Calculated properties

According to DFT-r2SCAN, tetragonal LaZrAsO (P4/nmm, No. 129) has a DOS(EF) of 0.51 per eV per atom.